First-principles data

compound  symmetry  theory  unit-cell volume (Z = 1) [Å³]  volume per atom [Å³]
Cu2GeTeI2  P3m1, trigonal  r2SCAN+rVV10  167.5  27.91